1. SnKPS4 (P21/c, No. 14), fluorine dopant on a sulfur site (F_S), site 4e at 0.39 0.75 0.85, in the growth that favours it most: r2SCAN with HSE06 band edges energy of defect formation with the Fermi level at the gap centre 0.78 eV
2. MnNbAs (P-62m, No. 189): GGA-PBEsol (remark: not the ground state; doubtful: the cell's symmetry or starting geometry may have kept it from a lower structure) DOS near E_F (about ±0.2 eV) 0.643 states/eV per atom, spin polarisation in the vicinity of the Fermi level 8.33 %, largest atomic spin magnetic moment 1.424 Bohr magnetons, MAE (positive for easy axis) -0.064 meV per atom, uniaxial magnetocrystalline anisotropy constant K_u (positive for easy axis) -0.728 MJ/m³, m_L (most magnetic element) 0.017 Bohr magnetons
3. Ti2N (110) on top of AlN (11-20): r2SCAN+rVV10 shortest distance across the interface 1.90 Å, interface dipole 0.0972 eV
4. In2MgN2 (R-3m, No. 166), at 600 K: r²SCAN lattice contribution to the thermal conductivity parallel to a 4.5 W/m-K, b-direction phonon thermal conductivity k_ph 4.5 W/m-K, lattice thermal conductivity along [001] 4.2 W/m-K